Within PET-OMat-S (machine-learned potential), Ru2Sn3Pb (space group Fmm2, No. 42) is found to have a softest optical mode frequency at q = 0 (negative if unstable) of 75.61 cm⁻¹.
Ni2PdCu (space group P4/mmm, No. 123) was studied in r²SCAN + SOC, where its Ni orbital moment for magnetization along the c axis equals 0.053 Bohr magnetons, its Cu orbital moment for magnetization along the c axis equals 0.001 Bohr magnetons, its Ni orbital magnetic moment (spin quantization axis along a) equals 0.061 Bohr magnetons and its Cu orbital magnetic moment (spin quantization axis along a) equals 0.002 Bohr magnetons.
Within DFT (r2SCAN), TiRh2Ge (space group I4/mmm) is found to have an electronic DOS in a window of about ±0.4 eV centered on the Fermi energy of 0.450 states/eV per atom and a Γ-point frequency of the computational cell's topmost phonon branch of 312.3 cm⁻¹.
Within r²SCAN+rVV10, TlAgUSe3 (space group Cmcm) (at 300 K) is found to have a lattice thermal conductivity along the a axis of 0.99 W/(m K), a b-direction phonon thermal conductivity k_ph of 0.30 W/(m K) and a lattice thermal conductivity along the c axis of 0.67 W/(m K).
V3Co (space group Pm-3n, No. 223) was studied in hybrid DFT (HSE06), where its theoretical bandgap equals 0.0 eV.
Within r²SCAN with HSE06 band edges, N on O's site in Mg3(BO3)2 (space group Pnnm) (site 4g at 0.25 0.68 0) is found to have a ZPL (e⁻ capture at q = 0) of 4.32 eV, a lattice relaxation energy for electron capture by the 0 charge state of 1.45 eV, a mean phonon energy ħω for electron capture at q = 0 of 99 meV, a lower bound on the electron–phonon coupling strength (Huang–Rhys S) for electron capture at defect charge 0 of 14.6, a classical electron capture barrier ΔE_b (initial charge 0) of 1.42 eV and an emission maximum assuming radiative electron capture by a center of charge 0 of 2.87 eV.
La2Ir4InAs3 (space group P-4m2, No. 115) was studied in DFT (r2SCAN), where its ε_2 at 0.5 eV excluding the intraband (Drude) term equals 22, its ε_2 at 0.75 eV excluding the intraband (Drude) term equals 20, its ε_2 at 1 eV excluding the intraband (Drude) term equals 29, its ε_2 at 1.25 eV excluding the intraband (Drude) term equals 24, its ε_2 at 1.5 eV excluding the intraband (Drude) term equals 16 and its ε_2 at 2 eV excluding the intraband (Drude) term equals 17.
Within DFT (r2SCAN), BaNiF6 (space group R-3m, No. 166) (under uniaxial strain of +1% in the [1-100] direction) is found to have a softest optical mode frequency at q = 0 (negative if unstable) of -40.96 cm⁻¹, an ε_∞ (isotropic average) of 2.873 and a static refractive index n(0) averaged over directions of 1.695.
Within DFT (r2SCAN), BaAu6Ge4 (space group P1, No. 1) is found to have a Bader volume averaged over Ba sites of 25.2 Å³, a Bader volume averaged over Au sites of 23.6 Å³ and a Bader volume averaged over Ge sites of 18.1 Å³.
Within DFT (PBEsol), Ag2Tl2S3Se (space group C2, No. 5) is found to have a softest optical mode frequency at q = 0 (negative if unstable) of 29.21 cm⁻¹.
The O vacancy in MgMo2O7 (space group P21/c, No. 14) was studied in the study of a defect (r²SCAN, against HSE06's band edges), where its O vacancy formation energy under O-poor conditions with the Fermi level at mid-gap equals 1.39 eV.
La3Ni2C6 (space group I4/mmm, No. 139) was studied in PBEsol+DMFT, where its largest lasting magnetic moment of any d shell in the paramagnetic regime equals 0.039 Bohr magnetons, its max. instantaneous d moment equals 0.917 Bohr magnetons and its quasiparticle mass enhancement 1/Z equals 1.021.
Within hybrid DFT (HSE06), InAsO4 (space group I-4) (remark: doubtful: two programs disagree under PBEsol) is found to have a c-axis lattice parameter of 7.861 Å.
the InAl2Sb3(1 0 0) surface (space group C2, No. 5) (6.7 Å slab) was studied in DFT (PBEsol) (remark: doubtful: the gap is so narrow that the bands may be crossed or inverted), where its theoretical minimum direct energy gap equals 0.020 eV.
the Cd2Ge2AsP3(1 0 0) surface (space group C2, No. 5) (terminated by half a layer of P over CdGe) was studied in DFT (r2SCAN), where its change in distance of the outermost P atoms from the slab midplane on relaxation equals 0.11 Å.
Ti3MnFe2 (space group P4/mmm, No. 123) was studied in PBEsol+DMFT, where its largest lasting magnetic moment of any d shell in the paramagnetic regime equals 0.514 Bohr magnetons and its max. instantaneous d moment equals 1.962 Bohr magnetons.
Sc3GaO (space group Pm-3m, No. 221) was studied in HISS+SOC, where its theoretical bandgap equals 0.0 eV.
Within DFT (r2SCAN), CsLi6NbO6 (space group R-3m, No. 166) is found to have a Li NQCC (absolute value) of 0.225 MHz, a position of the highest-frequency peak in the lithium NQR spectrum of 0.115 MHz, an EFG tensor eigenvalue V_zz for Nb of 4.81 ×10²¹ V/m², a (V_xx − V_yy)/V_zz at the Nb site of 0.00, a Nb NQCC (absolute value) of 37.2 MHz and a position of the highest-frequency peak in the niobium NQR spectrum of 6.20 MHz.
C11H12AgBrN2 (space group P-1, No. 2) was studied in r²SCAN+rVV10, where its energy offset between the first and second valence bands equals 0.75 eV.
TaPd2Cu (space group I4/mmm, No. 139) was studied in DFT (r2SCAN), where its Bader volume averaged over Ta sites equals 13.3 Å³, its Bader volume averaged over Pd sites equals 16.3 Å³ and its Bader volume averaged over Cu sites equals 12.1 Å³.
Within DFT (r2SCAN), Hf2N2Se (space group P-3m1) (at 600 K) is found to have a v_median of heat carriers along the axis of smallest κ of 1.6 km/s and a median phonon lifetime (heat-carrying modes, minimum-κ direction) of 6.7 ps.
Within DFT (r2SCAN), FePt (space group Amm2, No. 38) is found to have a softest optical mode frequency at q = 0 (negative if unstable) of 91.48 cm⁻¹.
Within DFT (r2SCAN), Rb4KHg3F12 (space group Im-3m, No. 229) is found to have a magnetization of 0.030 T and a P(E_F) of -99 %.
Within B1WC, C8H7ClO2Ru (space group P-1) (+2% biaxial strain in the (001) plane) is found to have a theoretical minimum direct energy gap of 3.991 eV.